DFT results

Sr₂Eu₂Sb₂O (I4/mmm, tetragonal) / PBEsol / ΔE(f → empty bands) in the Hubbard-I limit 1.2 eV
Bi2ScU3Te3 (P63/mcm) / PBEsol / ΔE(f → empty bands) in the Hubbard-I limit 0.9 eV
DyAs (Fm3̄m, cubic) / PBEsol / ΔE(f → empty bands) in the Hubbard-I limit 4.8 eV
EuSbO₄ (P2₁/c, monoclinic) / PBEsol / ΔE(f → empty bands) in the Hubbard-I limit 7.9 eV